Q: What does r2SCAN meta-GGA give for V6FeCo (space group Pm-3)?
A: The volume-normalized absorption cross section of a small nanosphere in water (400–700 nm) is 9.9 μm²/μm³ and the volume-normalized absorption cross section of a small nanosphere in water (700–1350 nm) is 2.3 μm²/μm³.

Task: estimate the r2SCAN meta-GGA result for Hf3Mo2Pd (space group Cmmm).
Answer: volume-normalized absorption cross section of a small nanosphere in water (400–700 nm) 15 μm²/μm³ and volume-normalized absorption cross section of a small nanosphere in water (700–1350 nm) 4.7 μm²/μm³

Task: estimate the r2SCAN+rVV10 result for ScGeTe3 (space group P2_1/m).
Answer: volume-normalized absorption cross section of a small nanosphere in water (400–700 nm) 8.9 μm²/μm³ and volume-normalized absorption cross section of a small nanosphere in water (700–1350 nm) 5.7 μm²/μm³

Q: What does r2SCAN meta-GGA give for ScZr2Ir3 (space group P4/mmm)?
A: The volume-normalized absorption cross section of a small nanosphere in water (400–700 nm) is 17 μm²/μm³ and the volume-normalized absorption cross section of a small nanosphere in water (700–1350 nm) is 4.8 μm²/μm³.

Task: estimate the r2SCAN meta-GGA result for Heusler Ni2ZrIn (space group Fm-3m).
Answer: volume-normalized absorption cross section of a small nanosphere in water (400–700 nm) 14 μm²/μm³ and volume-normalized absorption cross section of a small nanosphere in water (700–1350 nm) 7.6 μm²/μm³

Task: estimate the r2SCAN meta-GGA result for CoAu3Al6 (space group P3m1).
Answer: volume-normalized absorption cross section of a small nanosphere in water (400–700 nm) 11 μm²/μm³ and volume-normalized absorption cross section of a small nanosphere in water (700–1350 nm) 5.9 μm²/μm³

Q: What does r2SCAN meta-GGA give for Pt4Zn (space group I4/m)?
A: The volume-normalized absorption cross section of a small nanosphere in water (400–700 nm) is 11 μm²/μm³ and the volume-normalized absorption cross section of a small nanosphere in water (700–1350 nm) is 3.0 μm²/μm³.

Task: estimate the r2SCAN meta-GGA result for HfTi5C6 (space group C2/m).
Answer: volume-normalized absorption cross section of a small nanosphere in water (400–700 nm) 12 μm²/μm³ and volume-normalized absorption cross section of a small nanosphere in water (700–1350 nm) 5.9 μm²/μm³

Q: What does r2SCAN meta-GGA give for PdPtIn (space group C2/m)?
A: The volume-normalized absorption cross section of a small nanosphere in water (400–700 nm) is 18 μm²/μm³ and the volume-normalized absorption cross section of a small nanosphere in water (700–1350 nm) is 5.1 μm²/μm³.

Task: estimate the r2SCAN meta-GGA result for Mg4NiPtIn2 (space group P-6m2).
Answer: volume-normalized absorption cross section of a small nanosphere in water (400–700 nm) 17 μm²/μm³ and volume-normalized absorption cross section of a small nanosphere in water (700–1350 nm) 5.8 μm²/μm³

Q: What does r2SCAN meta-GGA give for AuAlSn (space group P4/nmm)?
A: The volume-normalized absorption cross section of a small nanosphere in water (400–700 nm) is 9.3 μm²/μm³ and the volume-normalized absorption cross section of a small nanosphere in water (700–1350 nm) is 2.5 μm²/μm³.

Task: estimate the r2SCAN meta-GGA result for LaPtAl4 (space group Cmcm).
Answer: volume-normalized absorption cross section of a small nanosphere in water (400–700 nm) 15 μm²/μm³ and volume-normalized absorption cross section of a small nanosphere in water (700–1350 nm) 4.7 μm²/μm³

Task: estimate the r2SCAN meta-GGA result for Mg4Pd2AgAu (space group R-3m).
Answer: volume-normalized absorption cross section of a small nanosphere in water (400–700 nm) 25 μm²/μm³ and volume-normalized absorption cross section of a small nanosphere in water (700–1350 nm) 1.3 μm²/μm³

Task: estimate the r2SCAN meta-GGA result for Ta4NiIr (space group I422).
Answer: volume-normalized absorption cross section of a small nanosphere in water (400–700 nm) 11 μm²/μm³ and volume-normalized absorption cross section of a small nanosphere in water (700–1350 nm) 3.8 μm²/μm³

Task: estimate the r2SCAN meta-GGA result for BaAu3 (space group Pmmm).
Answer: volume-normalized absorption cross section of a small nanosphere in water (400–700 nm) 18 μm²/μm³ and volume-normalized absorption cross section of a small nanosphere in water (700–1350 nm) 9.0 μm²/μm³

Q: What does r2SCAN meta-GGA give for Ba2Ir2Ga (space group C2/c)?
A: The volume-normalized absorption cross section of a small nanosphere in water (400–700 nm) is 13 μm²/μm³ and the volume-normalized absorption cross section of a small nanosphere in water (700–1350 nm) is 4.8 μm²/μm³.